Computed values

formula	symmetry	functional	remark	result
UPt₂Ge₂	P4/nmm, tetragonal	DFT (PBEsol)	-	unit cell volume (10 atoms) 180.5 Å³
scheelite-type HfGeO₄	-	r2SCAN meta-GGA	-	unit cell volume (Z = 4) 247.7 Å³
Mg₂NbCu₃	P4/mmm, tetragonal	HSE06 hybrid DFT	-	cell volume V 92.05 Å³; number of formula units Z 1
Zr₂FeRh	P4/mmm, tetragonal	HSE06 hybrid DFT	doubtful	volume of the unit cell (Z = 1) 70.20 Å³; volume per atom 17.55 Å³
Ti₂Fe₃Al	P4/mmm, tetragonal	r2SCAN meta-GGA	-	cell volume V (Z = 1) 73.74 Å³
Ti₄MnSe₈	F4̄3m, cubic	PET-OMat-S (machine-learned potential)	-	unit-cell volume (52 atoms) 1187 Å³; volume per atom 22.82 Å³
cubic BP	-	r2SCAN meta-GGA	-	cell volume (Z = 4) 93.36 Å³; volume per atom 11.67 Å³
CaGdCu2Ge2	P-3m1	r2SCAN meta-GGA	-	volume of the unit cell 120.9 Å³; number of formula units Z 1; volume per atom 20.15 Å³
beta-Ta₂N	-	r2SCAN meta-GGA	-	unit cell volume 119.5 Å³; number of formula units Z 3
KCeCu₂P₂	P3̄m1, trigonal	r2SCAN meta-GGA	-	unit cell volume 126.1 Å³; number of formula units Z 1
Ca4CdPb2	R-3m	HSE06 hybrid DFT	-	volume of the unit cell (hexagonal axes, 21 atoms) 686.4 Å³; volume per atom 32.69 Å³
HfZrN₂	P6̄m2, hexagonal	DFT (PBE)	-	cell volume V 47.72 Å³; number of formula units Z 1
MgPdAg₄Zn₄	R3̄m, rhombohedral	r2SCAN meta-GGA	-	unit-cell volume (hexagonal axes) 466.8 Å³; number of formula units Z 3; volume per atom 15.56 Å³
HfAg₂	P6/mmm, hexagonal	PET-MAD-S 1.6 (machine-learned potential)	-	cell volume 55.56 Å³; number of formula units Z 1
VWCr₂	F4̄3m, cubic	r2SCAN meta-GGA	-	unit-cell volume (16 atoms) 214.2 Å³
MgHf₂Au₃	P4/mmm, tetragonal	optB86b-vdW	-	volume of the unit cell 111.2 Å³; number of formula units Z 1
Rb4Pt3S5	R-3	r2SCAN meta-GGA	-	unit cell volume (hexagonal axes) 4064 Å³; number of atoms in the cell 144
LiAuF₄	C2/c, monoclinic	r2SCAN meta-GGA	-	volume of the unit cell 307.4 Å³; number of atoms in the cell 24; volume per atom 12.81 Å³
BaLa2Ac2Au4	Immm	r2SCAN meta-GGA	-	volume of the conventional unit cell (Z = 2) 592.4 Å³
Cs2Ag2SeTe	P4mm	r2SCAN meta-GGA	-	unit cell volume 200.2 Å³; number of formula units Z 1
HfTaMo₄	Cmmm, orthorhombic	PET-MAD-S 1.6 (machine-learned potential)	-	unit cell volume (Z = 2) 202.4 Å³
RuGe	Pm3̄m, cubic	PET-OMat-S (machine-learned potential)	-	cell volume 27.97 Å³; number of atoms in the cell 2
InZrN	R3̄m, rhombohedral	r2SCAN meta-GGA	-	unit cell volume (hexagonal axes) 338.6 Å³; number of atoms in the cell 18
MoNbCN	P2₁/m, monoclinic	r²SCAN+D3(BJ)-ATM	-	cell volume 86.15 Å³; number of formula units Z 2
KTlHfF₆	P3̄1c, trigonal	r2SCAN meta-GGA	-	unit cell volume (18 atoms) 354.6 Å³
SnSi₃O₈	C2, monoclinic	DFT (PBE)	-	unit cell volume 370.5 Å³; number of formula units Z 2; volume per atom 15.44 Å³
RbMg₃ZnPAs₂	Pmm2, orthorhombic	LAK	-	cell volume V 197.8 Å³; number of atoms in the cell 8
B₂NP	P6̄m2, hexagonal	PBE+D3(BJ)	-	conventional cell volume 52.62 Å³; number of formula units Z 1
Hf₄NbGa₃	I4/mmm, tetragonal	r2SCAN meta-GGA	-	cell volume (Z = 2) 294.9 Å³; volume per atom 18.43 Å³
YInTi2O7	Imma	HSE06 hybrid DFT	-	unit cell volume (Z = 4) 499.5 Å³; volume per atom 11.35 Å³
HfZrNb₂O₈	P4̄m2, tetragonal	SevenNet-l3i5 (machine-learned potential)	-	unit cell volume 136.5 Å³; number of formula units Z 1
RbScFeN₂	P4̄m2, tetragonal	DFT (PBE)	not the ground state	unit-cell volume (Z = 1) 97.09 Å³